Q: What does PET-MAD-S 1.6 (machine-learned potential) give for BaLa$_2$Cu in P4mm?
A: The formation enthalpy is 0.02 eV atom⁻¹.

Q: What does DFT-r2SCAN give for Mg5CdS6 in C2/m (at 300 K)?
A: The 50% thermal conductivity accumulation frequency at 100 nm grain size is 140 cm-1 and the 90% thermal conductivity accumulation frequency at 100 nm grain size is 258 cm-1.

Q: What does DFT-r2SCAN give for BaSrB$_{12}$O$_8$N$_8$ in C2 (temperature: 300)?
A: The four-phonon contribution to the total scattering rate of heat-carrying phonons at 300 K (BTE, r2SCAN) is 20.3 % and the thermal-conductivity-weighted median phonon mean free path at 300 K from r2SCAN BTE calculations is 9.1 nm.

Task: estimate the DFT-r2SCAN result for SrLa$_2$HfO$_6$ in R3.
Answer: nearest-neighbour bond length d(Hf–O) 2.08 angstrom, nearest-neighbour bond length d(La–O) 2.34 angstrom and nearest-neighbour bond length d(Sr–O) 2.42 angstrom

Q: What does r2SCAN+rVV10 give for a film of NbSb$_2$(10$\bar{1}$) on NdGaO$_3$(110) (remark: this method failed a lab check: work of separation)?
A: The interfacial work of separation is 0.728 J/m².

Task: estimate the DFT-r2SCAN result for Ni$_5$Pt$_6$In in P2/m.
Answer: plasma frequency ω$_p$ 4.92 eV, RMS Fermi velocity 3.95 ×10⁵ m/s, interconnect figure of merit ρλ 11.6 ×10⁻¹⁶ Ω m², minimum plasma frequency 4.52 eV, maximum Drude plasma frequency 5.24 eV and ρλ product along the best axis 10.6 ×10⁻¹⁶ Ω m²

Q: What does DFT-r2SCAN give for Sc$_4$RhPd$_3$ in P4/mmm?
A: The imaginary dielectric function ε$_2$ (interband only) at 0.5 eV is 39, the imaginary dielectric function ε$_2$ (interband only) at 0.75 eV is 26, the imaginary dielectric function ε$_2$ (interband only) at 1 eV is 18, the imaginary dielectric function ε$_2$ (interband only) at 1.25 eV is 10, the imaginary dielectric function ε$_2$ (interband only) at 1.5 eV is 7.5 and the imaginary dielectric function ε$_2$ (interband only) at 2 eV is 6.9.

Q: What does HSE12 give for FeNi$_5$ in P2/m?
A: The calculated VBM–CBM gap is 0.00 eV.

Task: estimate the r2SCAN+SOC result for holes in Rb$_6$OBr$_4$ in R$\bar{3}$c (remark: The holes are so heavy that they may hop rather than move in bands, which the calculation assumes).
Answer: thermopower at 900 K for a doping level of 1e+18 cm⁻³ 822 uV/K, thermopower at 900 K for a doping level of 1e+19 cm⁻³ 623 uV/K, thermopower at 900 K for a doping level of 1e+20 cm⁻³ 424 uV/K and thermopower at 900 K for a doping level of 1e+21 cm⁻³ 221 uV/K

Task: estimate the DFT-r2SCAN result for LaYMg$_2$Ni$_8$ in R3m.
Answer: La 5d partial density of states at the Fermi level per eV per La atom 0.23, La 4f partial density of states at the Fermi level per eV per La atom 0.063, Y 4d partial density of states at the Fermi level per eV per Y atom 0.26 and Ni 3d partial density of states at the Fermi level per eV per Ni atom 0.66

Q: What does DFT-r2SCAN give for Ti$_4$Pt$_2$Cu$_3$ in P$\bar{3}$m1?
A: The V/N is 15.0 Å³/atom.

Q: What does DFT-r2SCAN give for NiAu$_5$Ga$_4$ in C2/m?
A: The color coordinate L* is 83, the CIELAB a* (+ red, − green) is 2, the b* is 3 and the colour coordinate C* (CIELAB) is 4.